First-principles data

Hf2Ge in I4/mcm | r2SCAN+SOC | cell volume 229.9 Å³ | number of formula units Z 4
TiGe in Pnma | hybrid DFT (HSE06) | volume of the unit cell (8 atoms) 126.0 Å³ | volume per atom 15.74 Å³